Simulation summary

- SrAuSbSe3 [P21/m], neutral Au vacancy, 24-atom cell, from the pure elements: r2SCAN meta-GGA formation enthalpy 0.6 eV
- monoclinic Ti5Co2 [C2/c], neutral cobalt on the titanium site (Co_Ti) (13-fold site), 28-atom cell, Co-rich: HSE06 hybrid DFT (remark: doubtful: it includes the strain energy of another functional's geometry) formation enthalpy 1.3 eV
- trigonal CoAs2O6 [P-31m], neutral cobalt monovacancy (V_Co), Co-rich: r²SCAN+U formation enthalpy 6.4 eV
- tetragonal InB4PSb4 [I-4], neutral antimony monovacancy (V_Sb), 30-atom cell, from the pure elements: PET-MAD-S 1.6 (machine-learned potential) formation enthalpy 1.3 eV